First-principles data

Experiment gives undoped AgI (phase not stated) a band gap of 2.8 eV (298 K). According to optB86b-vdW, neutral Li in an interstitial position (Liᵢ) in tetragonal AgI (silver iodide) in I4̄m2, #119 (biaxially strained by +3% in the (001) plane, cell of 32 atoms) (remark: doubtful: the moment doesn't fit the electron count, so bands are partly filled on this k-mesh) has a calculated widest gap near the Fermi level of 0.938 eV and a calculated gap between filled and empty levels of 0.000 eV. According to r2SCAN, orthorhombic Na₂Si₃O₇ in Cmc2₁, #36 has a density of 2.43 g/cm³, an energy above competing phases of 6 meV/atom and a cohesive energy of 5.80 eV/atom. As measured, Cs2Se (phase not stated) has a density of 4.39 g/cm³ (pycnometric). At the rev-vdW-DF2 level, orthorhombic Cs₂Se (cesium selenide) in Pnma, #62 shows a density of 4.42 g/cm³ and an energy above competing phases of -155 meV/atom. According to PBE, Rb2KCl3 in P-3m1 has a volume of 35.8 Å³/atom. At the r2SCAN level, tetragonal intermetallic SrMnSn in P4/nmm, #129 shows a net magnetic moment of 0.00 μB/atom. At the r2SCAN level, monoclinic Ba₂PbO₃ (barium lead oxide) in C2, #5 shows a formation energy of -2.26 eV/atom. Measurements on Li2HfO3 (Cc) find a density of 6.54 g/cm³ (directly measured, not X-ray density). At the r2SCAN level, monoclinic Li₂HfO₃ (lithium hafnium oxide) in C2/c, #15 shows a density of 6.69 g/cm³, an energy above competing phases of -23 meV/atom and a cohesive energy of 6.01 eV/atom. According to LDA, RuNbN2 in P-3m1 has a density of states within about 0.2 eV of the Fermi level of 0.589 states/eV per atom. According to r2SCAN, orthorhombic intermetallic Sr₂MgAl₂ in Immm, #71 has a density of 2.78 g/cm³ and a cohesive energy of 2.65 eV/atom. According to PBEsol, trigonal B₂AlP₂As in P3m1, #156 has a density of states within about 0.2 eV of the Fermi level of 0.229 states/eV per atom, a shear modulus (Hill average) of 49.75 GPa, a Young's modulus (Hill average) of 129.3 GPa, an elastic constant C11 of 175.0 GPa, an elastic constant C12 of 20.41 GPa and an elastic constant C13 of 98.50 GPa. At the MACE-MPA-0 (machine-learned potential) level, MgCdO2 in P3m1 shows an elastic constant C44 of 23.67 GPa, a Poisson's ratio (Hill average) of 0.352, a longitudinal speed of sound in a polycrystal of 5.241 km/s, a transverse speed of sound in a polycrystal of 2.503 km/s and an elastic Debye temperature of 343.6 K. According to r2SCAN, famatinite (Cu₃SbS₄) (at a pressure of 8 GPa) has a density of states within about 0.2 eV of the Fermi level of 0.076 states/eV per atom.